Calculated properties

La2Zn2Ge in C2/m by DFT-r2SCAN → mean imaginary part of the interband dielectric function from 800 to 2500 nm 40
BiMgZn in C2/m by r2SCAN+rVV10 → mean imaginary part of the interband dielectric function from 800 to 2500 nm 21
Mn2NbZr in P4/mmm by DFT-r2SCAN → mean imaginary part of the interband dielectric function from 800 to 2500 nm 29
LaRh6Sb4 in P-6m2 by DFT-r2SCAN → mean imaginary part of the interband dielectric function from 800 to 2500 nm 24
S6SiTa3 in P63/mcm by DFT-r2SCAN → mean imaginary part of the interband dielectric function from 800 to 2500 nm 4.0
Y3AgIn2 in P-3m1 by DFT-r2SCAN → mean imaginary part of the interband dielectric function from 800 to 2500 nm 25
Ca2NbPt3Ge4 in P-4m2 by DFT-r2SCAN → mean imaginary part of the interband dielectric function from 800 to 2500 nm 31
Al3CrRu4 in I4/mmm by DFT-r2SCAN → mean imaginary part of the interband dielectric function from 800 to 2500 nm 31
In2Mg8Rh in Immm by DFT-r2SCAN → mean imaginary part of the interband dielectric function from 800 to 2500 nm 33
Al8Sc3Ta in R3m by DFT-r2SCAN → mean imaginary part of the interband dielectric function from 800 to 2500 nm 40
AmCuOTe in P4/nmm by DFT-r2SCAN → mean imaginary part of the interband dielectric function from 800 to 2500 nm 7.6
CuRu5Sc6 in Immm by DFT-r2SCAN → mean imaginary part of the interband dielectric function from 800 to 2500 nm 26
Bi2InMg2 in P21/m by r2SCAN+rVV10 → mean imaginary part of the interband dielectric function from 800 to 2500 nm 21
GaPtScSi in Cmc21 by DFT-r2SCAN → mean imaginary part of the interband dielectric function from 800 to 2500 nm 23
HfZr2O in Pnna by DFT-r2SCAN → mean imaginary part of the interband dielectric function from 800 to 2500 nm 27
Fe2Pd3Pt in Cmmm by DFT-r2SCAN → mean imaginary part of the interband dielectric function from 800 to 2500 nm 44
Pt4Cu15Au in P4/mmm by DFT-r2SCAN → mean imaginary part of the interband dielectric function from 800 to 2500 nm 32
InNb2Ni2 in P42/mnm by DFT-r2SCAN → mean imaginary part of the interband dielectric function from 800 to 2500 nm 50
Al3Si2Sr3 in Cmcm by DFT-r2SCAN → mean imaginary part of the interband dielectric function from 800 to 2500 nm 19
Cu3Ge4InLa2 in P-4m2 by DFT-r2SCAN → mean imaginary part of the interband dielectric function from 800 to 2500 nm 32
Ge4La2NiPd in Amm2 by DFT-r2SCAN → mean imaginary part of the interband dielectric function from 800 to 2500 nm 26
La3Pd12Sn in P4/mmm by DFT-r2SCAN → mean imaginary part of the interband dielectric function from 800 to 2500 nm 20
CoNiSi4Y2 in Amm2 by DFT-r2SCAN → mean imaginary part of the interband dielectric function from 800 to 2500 nm 23
Rh2TaY in P4/mmm by DFT-r2SCAN → mean imaginary part of the interband dielectric function from 800 to 2500 nm 29
BiGa2Hf5 in I4/mcm by DFT-r2SCAN → mean imaginary part of the interband dielectric function from 800 to 2500 nm 29
LaRuIn in Pnma by DFT-r2SCAN → mean imaginary part of the interband dielectric function from 800 to 2500 nm 43
CaPdSb in Pnma by DFT-r2SCAN → mean imaginary part of the interband dielectric function from 800 to 2500 nm 14
FeIr3 in I4/mmm by DFT-r2SCAN → mean imaginary part of the interband dielectric function from 800 to 2500 nm 68
PdSi2Sr2 in C2/m by DFT-r2SCAN → mean imaginary part of the interband dielectric function from 800 to 2500 nm 18
Ir3MgRh4 in C2/m by DFT-r2SCAN → mean imaginary part of the interband dielectric function from 800 to 2500 nm 97
Al5Zr3 in Pmmm by DFT-r2SCAN → mean imaginary part of the interband dielectric function from 800 to 2500 nm 30
Cu3O12V4Y in C2/m by r2SCAN+U → mean imaginary part of the interband dielectric function from 800 to 2500 nm 7.1